* V2MoRu (space group Fm-3m, no. 225): r2SCAN meta-GGA volume of the unit cell (16 atoms) 220.0 Å³
* cubic CaZrO3 (space group Pm-3m, no. 221): MS2 unit cell volume (5 atoms) 69.50 Å³